At the r²SCAN+rVV10 level, rhombohedral Y8AsTe3S3 (space group No. 166) shows an electrons per atom (filled shells, Y 4d) of 2.2, an electrons per atom (filled shells, As 4s) of 1.5, a band centre from the Fermi level (filled shells, As 4s) of -11.48 eV, an electrons per atom (filled shells, As 4p) of 3.9, a band centre from the Fermi level (filled shells, As 4p) of -3.40 eV and an electrons per atom (filled shells, Te 5s) of 1.6.

According to r2SCAN, orthorhombic ZrAgBaF7 (space group No. 62) has an electrons per atom (filled shells, Ag 4d) of 10, a band centre from the valence band top (filled shells, Ag 4d) of -0.41 eV, an electrons per atom (filled shells, Ba 5p) of 6.0, a band centre from the valence band top (filled shells, Ba 5p) of -10.89 eV, an electrons per atom (filled shells, Zr 4d) of 1.5 and a band centre from the valence band top (filled shells, Zr 4d) of -5.15 eV.

According to r2SCAN, hexagonal Ru2Ba3NaO9 (space group No. 194) has an electrons per atom (filled shells, Ba 5p) of 5.9, a band centre from the Fermi level (filled shells, Ba 5p) of -11.73 eV, an electrons per atom (filled shells, Ru 4d) of 5.5, a band centre from the Fermi level (filled shells, Ru 4d) of -4.73 eV, an electrons per atom (filled shells, O 2p) of 5.0 and a band centre from the Fermi level (filled shells, O 2p) of -3.02 eV.

According to r²SCAN+U+rVV10, monoclinic Fe2RbBr6 (space group No. 5) has an electrons per atom (filled shells, Rb 4p) of 6.0, a band centre from the valence band top (filled shells, Rb 4p) of -9.84 eV, an electrons per atom (filled shells, Fe 3d) of 6.1, a band centre from the valence band top (filled shells, Fe 3d) of -4.73 eV, an electrons per atom (filled shells, Br 4p) of 5.5 and a band centre from the valence band top (filled shells, Br 4p) of -2.02 eV.

According to r2SCAN, rhombohedral CsInC2O6 (space group No. 148) has an electrons per atom (filled shells, Cs 5p) of 6.0, a band centre from the valence band top (filled shells, Cs 5p) of -6.24 eV, an electrons per atom (filled shells, In 5s) of 0.5, a band centre from the valence band top (filled shells, In 5s) of -6.77 eV, an electrons per atom (filled shells, In 5p) of 0.8 and a band centre from the valence band top (filled shells, In 5p) of -5.63 eV.

At the r2SCAN level, rhombohedral Ga4AuPd3 (space group No. 146) shows an electrons per atom (filled shells, Ga 4p) of 2.1 and a band centre from the Fermi level (filled shells, Ga 4p) of -4.51 eV.

According to r2SCAN, tetragonal Al12PdCa2 (space group No. 125) has an electrons per atom (filled shells, Pd 4d) of 9.3, a band centre from the Fermi level (filled shells, Pd 4d) of -4.53 eV, an electrons per atom (filled shells, Al 3p) of 2.3 and a band centre from the Fermi level (filled shells, Al 3p) of -3.19 eV.

According to r2SCAN, orthorhombic SnPd5Ti6 (space group No. 71) has an electrons per atom (filled shells, Ti 3d) of 2.9, a band centre from the Fermi level (filled shells, Ti 3d) of -1.72 eV, an electrons per atom (filled shells, Pd 4d) of 9.2, a band centre from the Fermi level (filled shells, Pd 4d) of -3.76 eV, an electrons per atom (filled shells, Sn 5s) of 1.4 and a band centre from the Fermi level (filled shells, Sn 5s) of -8.35 eV.

According to r²SCAN+rVV10, trigonal SnAgCsBr6 (space group No. 149) has an electrons per atom (filled shells, Cs 5p) of 6.0, a band centre from the valence band top (filled shells, Cs 5p) of -7.53 eV, an electrons per atom (filled shells, Ag 4d) of 9.9, a band centre from the valence band top (filled shells, Ag 4d) of -1.86 eV, an electrons per atom (filled shells, Sn 5s) of 1.2 and a band centre from the valence band top (filled shells, Sn 5s) of -8.12 eV.

According to r2SCAN, rhombohedral FrBO2 (space group No. 167) has an electrons per atom (filled shells, B 2p) of 1.1, a band centre from the valence band top (filled shells, B 2p) of -4.79 eV, an electrons per atom (filled shells, O 2p) of 5.0 and a band centre from the valence band top (filled shells, O 2p) of -2.75 eV.

According to r²SCAN+rVV10, triclinic C44H32 (space group No. 2) has an electrons per atom (filled shells, C 2p) of 3.1, a band centre from the valence band top (filled shells, C 2p) of -6.07 eV, an electrons per atom (filled shells, H 1s) of 0.7 and a band centre from the valence band top (filled shells, H 1s) of -5.89 eV.

According to r²SCAN+rVV10, tetragonal PdSrSb (space group No. 109) has an electrons per atom (filled shells, Pd 4d) of 9.5, a band centre from the Fermi level (filled shells, Pd 4d) of -2.87 eV, an electrons per atom (filled shells, Sb 5s) of 1.7, a band centre from the Fermi level (filled shells, Sb 5s) of -9.41 eV, an electrons per atom (filled shells, Sb 5p) of 4.1 and a band centre from the Fermi level (filled shells, Sb 5p) of -2.43 eV.